BaTeSe3 in P2_1/c
functional: r2SCAN+rVV10
barium electric field gradient (V_zz): 4.53 ×10²¹ V/m²
Ba quadrupolar asymmetry parameter η_Q: 0.79
Ba quadrupolar coupling constant C_Q (absolute value): 25.8 MHz
maximum barium nuclear quadrupole resonance (NQR) frequency: 14.2 MHz
tellurium electric field gradient (V_zz): -51.7 ×10²¹ V/m²
Te quadrupolar asymmetry parameter η_Q: 0.26